Calculated properties

C13H10N4O5 (C2, monoclinic), biaxial ε∥ = +1.5%, (010) plane by rVV10 (remark: doubtful) → directional harmonic mean hole mass ⟨1/mh*⟩⁻¹ 3.996 m₀
C3H3IO2 (Cmce, orthorhombic), P = 0.5 GPa by rVV10 → directional harmonic mean hole mass ⟨1/mh*⟩⁻¹ 2.714 m₀
Sn2Pb2SSe3 (P3m1), at 3 GPa by DFT-r2SCAN → directional harmonic mean hole mass ⟨1/mh*⟩⁻¹ 0.188 m₀
Kr (Fm-3m, cubic), biaxial ε∥ = +2%, (111) plane by r2SCAN+D3(BJ) (remark: doubtful) → directional harmonic mean hole mass ⟨1/mh*⟩⁻¹ 2.145 m₀
C10H4Br4N2 (Cc, monoclinic) by r2SCAN+D3(BJ)-ATM → directional harmonic mean hole mass ⟨1/mh*⟩⁻¹ 5.902 m₀
CdCsP (P4/nmm, tetragonal) by DFT-PBEsol → directional harmonic mean hole mass ⟨1/mh*⟩⁻¹ 0.468 m₀, Hill-averaged shear modulus GH 16.27 GPa, VRH Young's modulus 39.50 GPa, second-order elastic constant C11 63.40 GPa, second-order elastic constant C12 11.73 GPa
YBrClI (P-1, triclinic) by DFT (LDA) (remark: doubtful) → directional harmonic mean hole mass ⟨1/mh*⟩⁻¹ 3.683 m₀
ordered GeSe0.75Te0.25 (Pm, monoclinic) by DFT (LDA) → directional harmonic mean hole mass ⟨1/mh*⟩⁻¹ 0.363 m₀
GeSbS3 (R-3, rhombohedral) by r2SCAN+D3(BJ) → directional harmonic mean hole mass ⟨1/mh*⟩⁻¹ 0.867 m₀
ZnAt2 (P-3m1, trigonal) by r2SCAN+rVV10 → directional harmonic mean hole mass ⟨1/mh*⟩⁻¹ 0.460 m₀
AlRaO6I (P312, trigonal) by r2SCAN+D4 → directional harmonic mean hole mass ⟨1/mh*⟩⁻¹ 2.393 m₀
MgCd2HgSe4 (Amm2) by DFT-r2SCAN → directional harmonic mean hole mass ⟨1/mh*⟩⁻¹ 0.225 m₀
La3Au3SbAs2H3 (R3) by mTASK → directional harmonic mean hole mass ⟨1/mh*⟩⁻¹ 0.184 m₀
KScIn2Br6 (R3) by DFT-PBEsol (remark: doubtful) → directional harmonic mean hole mass ⟨1/mh*⟩⁻¹ 1.520 m₀
In2Al2BAs2P3 (Cm) by DFT-r2SCAN (remark: doubtful) → directional harmonic mean hole mass ⟨1/mh*⟩⁻¹ 0.362 m₀
Zn2SrRb2S4 (C2/m, monoclinic) by MVS (remark: doubtful) → directional harmonic mean hole mass ⟨1/mh*⟩⁻¹ 1.032 m₀
ordered ScTa0.5Nb0.5O4 (P2, monoclinic) by DFT-PBEsol (remark: doubtful) → directional harmonic mean hole mass ⟨1/mh*⟩⁻¹ 2.666 m₀
AlBr2I (C2/m, monoclinic) by vdW-DF (remark: doubtful) → directional harmonic mean hole mass ⟨1/mh*⟩⁻¹ 2.266 m₀
Nb2PbO6 (C2/m, monoclinic) by DFT-HSE06 (remark: doubtful) → directional harmonic mean hole mass ⟨1/mh*⟩⁻¹ 0.718 m₀
LiLuSeS (P1) by r2SCAN+rVV10 → directional harmonic mean hole mass ⟨1/mh*⟩⁻¹ 0.704 m₀, ΔH_mix relative to LiLuS2 (R-3m) and LiLuSe2 (R-3m) 6.445 meV per atom
Cs4Br2IClF4 (Amm2, orthorhombic) by DFT-PBEsol (remark: doubtful) → directional harmonic mean hole mass ⟨1/mh*⟩⁻¹ 2.751 m₀
MgCsSbBr6 (P312, trigonal) by DFT-PBEsol (remark: doubtful) → directional harmonic mean hole mass ⟨1/mh*⟩⁻¹ 8.229 m₀
VLiNaKSe4 (I-4, tetragonal) by DFT-PBEsol (remark: doubtful: two programs disagree under PBEsol) → directional harmonic mean hole mass ⟨1/mh*⟩⁻¹ 2.026 m₀
Ca4GeSe5 (I4, tetragonal) by AM05 → directional harmonic mean hole mass ⟨1/mh*⟩⁻¹ 0.521 m₀